According to DFT-r2SCAN, triclinic Bi$_7$As$_9$O$_{24}$ in P1 has a cell volume V (40 atoms) of 645.2 Å³. At the DFT-r2SCAN level, orthorhombic BaSeBr in Immm shows a volume of the conventional unit cell of 444.5 Å³, a number of atoms in the cell of 12 and a volume per atom of 37.04 Å³. According to DFT-r2SCAN, NaBiTi2O6 in C2/m has a unit-cell volume of 305.2 Å³, a number of atoms in the cell of 20 and a volume per atom of 15.26 Å³. According to r²SCAN+rVV10, orthorhombic PdK$_2$P$_2$ in Cmcm has a cell volume V of 512.8 Å³ and a number of atoms in the cell of 20. According to DFT-r2SCAN, tetragonal BiPd$_5$Mg$_4$ in P4/mmm has a cell volume of 168.3 Å³ and a number of formula units Z of 1. At the DFT-r2SCAN level, Zr3Cu in P4/mmm shows a volume of the unit cell of 81.00 Å³ and a number of formula units Z of 1. According to LAK, cubic HfSiO$_4$ in F-43m has a volume of the unit cell of 549.7 Å³ and a number of atoms in the cell of 24. At the DFT-r2SCAN level, cubic Ir$_2$ScLi in Fm-3m shows a conventional cell volume (16 atoms) of 233.0 Å³ and a volume per atom of 14.56 Å³. According to DFT-r2SCAN, tetragonal SnPb$_2$In$_8$ in I4/mmm has a volume of the unit cell of 601.9 Å³ and a number of formula units Z of 2. According to DFT-r2SCAN, monoclinic NaBO$_2$ in P2$_1$/c has a conventional cell volume of 205.0 Å³ and a number of formula units Z of 4. At the DFT-PBE level, zinc-blende CdSe shows a cell volume V of 236.5 Å³, a number of atoms in the cell of 8 and a volume per atom of 29.56 Å³. At the DFT-r2SCAN level, cubic AlAg$_2$LiF$_6$ in Fm-3m shows a unit-cell volume of 442.8 Å³ and a number of formula units Z of 4.